## AuScS₂ (space group R3̄m, No. 166)
r2SCAN meta-GGA results
crystallographic density Dx: 5.59 g cm⁻³
energy above the convex hull of competing phases: 24 meV atom⁻¹
energy of cohesion: 4.73 eV atom⁻¹

## AuNb2S4 (space group P3m1)
r²SCAN+rVV10 results
crystallographic density Dx: 6.48 g cm⁻³

## ordered Mg₀.₅Zn₀.₅Hf (space group P4mm, No. 99)
r2SCAN meta-GGA results
crystallographic density Dx: 9.292 g cm⁻³
mean nearest-neighbour distance: 2.889 Å
lattice parameter along the a axis: 3.155 Å
unit-cell parameter c: 8.018 Å
average first-shell bond length around the Hf site: 3.118 Å

## OsIrSiP₇ (space group P2₁, No. 4)
r2SCAN meta-GGA results
crystallographic density Dx: 6.51 g cm⁻³
energy above the convex hull of competing phases: 47 meV atom⁻¹
energy of cohesion: 4.87 eV atom⁻¹

## Al₀.₇Ta₀.₂₄Si₀.₀₆O₁.₇₇ glass
a learned potential results
dens.: 4.382 g cm⁻³
number density: 79.160 atoms/nm³
average cation CN: 4.715

## Sr₂AgSn (space group Fm3̄m, No. 225)
r2SCAN meta-GGA results
remark: elastically unstable
crystallographic density Dx: 5.32 g cm⁻³

## TiSnO₃ (space group I4, No. 79)
r2SCAN meta-GGA results
crystallographic density Dx: 4.88 g cm⁻³
energy above the convex hull of competing phases: 44 meV atom⁻¹
energy of cohesion: 5.81 eV atom⁻¹

## glassy Fe₀.₄₉Co₀.₃Si₀.₀₉B₀.₁₂
r2SCAN meta-GGA results
remark: a learned potential made the glass
dens.: 7.510 g cm⁻³
CN_avg: 12.305
average bond length d_avg: 2.490 Å
formation energy per atom: -0.029 eV atom⁻¹

## anti-bixbyite magnesium nitride
r²SCAN+rVV10 results
crystallographic density Dx: 2.75 g cm⁻³
energy above the convex hull of competing phases: -375 meV atom⁻¹
energy of cohesion: 3.97 eV atom⁻¹
measured: density 2.71 g/cm³ (body-centred cubic), cohesive energy 442.96 kcal/mol, or 3.8417 eV per atom (enthalpy of atomisation at 298.15 K)

## MgInAlTe₄ (space group I4̄, No. 82)
r²SCAN+rVV10 results
crystallographic density Dx: 4.79 g cm⁻³
energy above the convex hull of competing phases: -2 meV atom⁻¹
energy of cohesion: 3.25 eV atom⁻¹

## NiPdPb₃ (space group Pnma, No. 62)
DFT (PBEsol) results
crystallographic density Dx: 11.79 g cm⁻³
energy above the convex hull of competing phases: 89 meV atom⁻¹
DOS(EF): 0.45 per eV per atom

## InGa₃Al₄N₈ (space group R3m, No. 160)
HSE06 hybrid DFT results
crystallographic density Dx: 4.972 g cm⁻³
mean nearest-neighbour distance: 1.914 Å
lattice parameter along the a axis: 3.172 Å
unit-cell parameter c: 62.53 Å
average distance from the N site to its 4 nearest neighbors: 1.949 Å

## Ni₂InGaO₅ (space group Cmcm, No. 63)
r²SCAN+U results
crystallographic density Dx: 7.02 g cm⁻³
energy above the convex hull of competing phases: 70 meV atom⁻¹

## Tl₄AgGaTe₄ (space group I222, No. 23)
r2SCAN meta-GGA results
crystallographic density Dx: 7.18 g cm⁻³
energy above the convex hull of competing phases: 33 meV atom⁻¹
energy of cohesion: 2.65 eV atom⁻¹

## Ti₂FeIr₂CuAl₂ (space group P4̄m2, No. 115)
r2SCAN meta-GGA results
crystallographic density Dx: 9.91 g cm⁻³

## Zr₄CoRh (space group P4/mmm, No. 123), (1+1) SL
r2SCAN meta-GGA results
crystallographic density Dx: 7.664 g cm⁻³
mean nearest-neighbour distance: 2.826 Å
lattice parameter along the a axis: 3.274 Å
unit-cell parameter c: 10.65 Å
average distance between Rh and its 8 nearest neighbours: 2.839 Å
average distance between Co and its 8 nearest neighbours: 2.812 Å

## PtAg₂Ga₈ (space group C2/m, No. 12)
r2SCAN meta-GGA results
crystallographic density Dx: 8.18 g cm⁻³

## CaBiFeO₄ (space group Pnma, No. 62)
r²SCAN+U results
crystallographic density Dx: 5.78 g cm⁻³

## Si₀.₂Te₀.₆₇₂Se₀.₁₂₈ glass
a learned potential results
dens.: 4.639 g cm⁻³
number density: 27.534 atoms/nm³
⟨CN⟩: 2.499

## arsenic dioxide (space group P2₁, No. 4)
r²SCAN+rVV10 results
crystallographic density Dx: 4.16 g cm⁻³
energy above the convex hull of competing phases: 53 meV atom⁻¹
energy of cohesion: 4.15 eV atom⁻¹

## Er₂TeS₂ (space group Pnma, No. 62)
r²SCAN+rVV10 results
crystallographic density Dx: 7.50 g cm⁻³
energy above the convex hull of competing phases: 63 meV atom⁻¹

## MoAu₅ (space group Cmmm, No. 65)
r2SCAN meta-GGA results
remark: not the ground state
crystallographic density Dx: 17.00 g cm⁻³
mean nearest-neighbour distance: 2.845 Å
lattice parameter along the a axis: 4.289 Å
unit cell dimension b: 12.14 Å
unit-cell parameter c: 4.054 Å
average distance from the Au site to its 12 nearest neighbors: 2.924 Å

## potassium auride (space group Fm3̄m, No. 225)
r2SCAN meta-GGA results
crystallographic density Dx: 5.32 g cm⁻³
energy of cohesion: 2.38 eV atom⁻¹

## CuSiO3 (space group Pmc21)
r²SCAN+U results
crystallographic density Dx: 4.05 g cm⁻³
energy above the convex hull of competing phases: 43 meV atom⁻¹